First-principles data

Cu10Mn2Fe3Sn5S20 in I222
functional: r²SCAN
electron occupation of the 3d subshell per copper atom: 9.7
centroid of the occupied Cu 3d PDOS (E_VBM = 0): -1.92 eV
electron occupation of the 3d subshell per manganese atom: 5.3
centroid of the occupied Mn 3d PDOS (E_VBM = 0): -3.17 eV
electron occupation of the 3d subshell per iron atom: 6.4
centroid of the occupied Fe 3d PDOS (E_VBM = 0): -3.06 eV

indium tin vanadium fluoride (InSnVF6) in P1
functional: r2SCAN+U+rVV10
remark: without LO-TO splitting
highest optical phonon frequency at Γ: 537 cm-1

zinc gallium zirconium nitride (ZnGa2ZrN4) in P3m1
functional: DD-RSH-CAM with spin-orbit coupling
calculated DD-RSH-CAM minimum direct gap minus fundamental gap: 0.31 eV

R-3m TlBiS2(0001) on I-42d CuInSe2(101)
functional: r2SCAN+rVV10
W_sep: 0.386 J/m2
d_min (film–substrate): 2.71 Å
interface dipole Δ: -0.308 eV

gold copper scandium telluride (AuCuSc2Te4) in I-42m, cell parameters taken from AuCuIn2Te4
functional: PET-OMAD-S+D3(BJ) (machine-learned potential)
remark: without LO-TO splitting
highest optical phonon frequency at Γ: 250 cm-1

barium titanium oxide (BaTiO3) in P63/mmc
functional: r²SCAN
theoretical density: 5.70 g/cm³
E_hull (compound itself excluded from the hull): 32 meV atom⁻¹
cohesive energy (E_coh): 6.41 eV per atom
observed: BaTiO3 (phase not stated): density 6.02 g/cm³ (with 0.45 wt% Fe2O3)

ordered Si0.5Ge0.5O2 in I-4, +3.6% [100]/[001] shear strain
functional: GGA-PBEsol
remark: doubtful: two programs disagree under PBEsol
harmonic average of the effective mass of holes over crystal directions: 4.232 mₑ

MgCd3Te4 in I-42m, electrons
functional: HSE06+SOC
Seebeck coefficient α for a doping density of 1e+18/cm³ at 300 K: -234 uV/K
Seebeck coefficient α for a doping density of 1e+19/cm³ at 300 K: -82 uV/K
Seebeck coefficient α for a doping density of 1e+20/cm³ at 300 K: -22 uV/K

CrSbSe3 in Pnma, Ti_Cr defect, site fraction 1/8
functional: HSE
remark: doubtful: it includes the strain energy of another functional's geometry
energy of substitution: -1.1 eV

NbI5Br in Cm
functional: r2SCAN+rVV10
ΔE_f: -0.4 eV per atom

rhenium gallium silicide (ReGaSi) in P4/nmm
functional: r²SCAN
rhenium phonon band centre: 164 cm-1
gallium phonon band centre: 185 cm-1
silicon phonon band centre: 355 cm-1

TlAsF6 in R-3, biaxial ε_∥ = -1.5%, (11-20) plane
functional: G0W0+BSE
binding energy E_b of the lowest-energy direct exciton: 2.315 eV
energy of the lowest optically active exciton: 7.024 eV
refractive index at λ = 589 nm from the Bethe–Salpeter equation: 1.596

6H-SiC(0001)/Au2Pb interface
functional: r²SCAN
specific interfacial energy: 1.29 J/m2

tungsten antimonide (W5Sb4) in I4/m
functional: r²SCAN
plasma frequency ω_p: 3.09 eV
RMS Fermi velocity: 3.75 ×10⁵ m/s
figure of merit ρ_0λ: 20.3 ×10⁻¹⁶ Ω m²
lowest plasma frequency ω_p: 2.69 eV
maximum Drude plasma frequency: 3.77 eV
ρλ product along the best axis: 13.5 ×10⁻¹⁶ Ω m²

Ta3Ge5As in C2
functional: HISS
cell volume per atom: 16 Å³/atom

copper manganese oxide (CuMn2O6) in P-31m
functional: r2SCAN+U
plasma frequency ω_p: 1.46 eV
RMS Fermi velocity: 1.39 ×10⁵ m/s
figure of merit ρ_0λ: 34.8 ×10⁻¹⁶ Ω m²
lowest plasma frequency ω_p: 1.40 eV
maximum Drude plasma frequency: 1.57 eV
ρλ product along the best axis: 31.0 ×10⁻¹⁶ Ω m²

intermetallic Hf3Ru2Pd in P4/mmm
functional: r²SCAN
ΔE_f: -0.8 eV per atom

WC-type ZrS
functional: r²SCAN
bulk modulus B_0: 147 GPa

bismuth niobium oxide (Bi6NbO12) in R-3
functional: r²SCAN
remark: metallic, and in good metals electrons carry most of the heat
K/G: 2.54
longitudinal speed of sound: 3.64 km s⁻¹
shear sound velocity: 1.85 km s⁻¹
Debye velocity: 2.07 km s⁻¹
Debye temperature (Θ_D): 249 K
amorphous limit of the lattice thermal conductivity: 0.66 W m-1 K-1

intermetallic Y2CoRu2 in Immm
functional: MACE-MPA-0 (machine-learned potential)
minimum optical phonon frequency ω_min at the Γ point (imaginary modes negative): 63.55 cm-1

CaSnO2S in P4mm
functional: r²SCAN
electron density-of-states effective mass: 0.21 mₑ
effective density of states in the conduction band at 300 K: 2.3e+18 per cm³
ΔE to next CB: 3.83 eV
valence-band hole effective mass: 1.3 mₑ
valence-band density-of-states effective mass: 4.9 mₑ
VB effective density of states at 300 K: 2.7e+20 per cm³

La2TeO6 in P212121
functional: r²SCAN
bulk modulus −V(∂P/∂V): 115 GPa

Hf3TiRu2 in P4/mmm
functional: r²SCAN
bulk modulus B_0: 156 GPa

Ca5TaN4F2 in Amm2
functional: r²SCAN
G: 34.8 GPa
Young's modulus: 89.8 GPa
transverse contraction ratio: 0.29
theoretical density: 4.08 g/cm³
bulk modulus −V(∂P/∂V): 71.4 GPa
elastic anisotropy index Aᵁ: 0.78

intermetallic ZrTa2Nb2 in C2/m
functional: PET-OMAD-S (machine-learned potential)
cell volume per atom: 18 Å³/atom

palladium indium germanide (Pd2InGe) in P21/m
functional: r²SCAN
ΔE_f: -0.4 eV per atom

potassium uranium chloride (K3UCl7) in Cm
functional: HSE
calculated VBM–CBM gap: 3.2 eV

tetragonal InBi(001) on cubic ZnSe(100)
functional: r2SCAN+rVV10
d_min (film–substrate): 2.87 Å
interface dipole Δ: -0.49 eV

Er2MoO5 in P4/m
functional: r²SCAN
cell volume per atom: 13 Å³/atom

Cd3BeS4 in I-42m
functional: r²SCAN
ΔE_f: -0.9 eV per atom

Na4IrO4 in I4/m
functional: r²SCAN
electron occupation of the 5d subshell per iridium atom: 6.7
centroid of the occupied Ir 5d PDOS (E_VBM = 0): -3.90 eV
electron occupation of the 2p subshell per oxygen atom: 5.1
centroid of the occupied O 2p PDOS (E_VBM = 0): -3.03 eV

barium silver aluminum fluoride (BaAg2AlF8) in P-1
functional: r2SCAN shifted to the HSE06 gap
calculated offset of the absorption onset above the band gap: 0.03 eV
threshold energy for direct absorption of 10 per micrometer: 0.96 eV
optical absorption coefficient for vertical transitions at a wavelength of 589 nm: 1.9 per μm
ideal solar cell efficiency η (thickness L = 0.5 μm, direct absorption): 25.1 %